Computed values

Formula & Space group & Case & Functional & Electron-phonon coupling λ \\
\hline
TaV$_2$C & Cmcm, No. 63 & - & linear response in r2SCAN & 0.22 \\
TiC$_4$ & R$\bar{3}$m, No. 166 & - & linear response in r2SCAN & 0.39 \\
ScBe$_2$C$_2$ & P$\bar{3}$m1, No. 164 & spin-orbit: if heavy & linear response in r2SCAN & 0.49 \\
Sc$_2$InS & P6$_3$/mmc, No. 194 & - & linear response in r2SCAN & 0.34 \\
Ag$_3$O & P$\bar{3}$1m, No. 162 & - & linear response in r2SCAN & 0.14 \\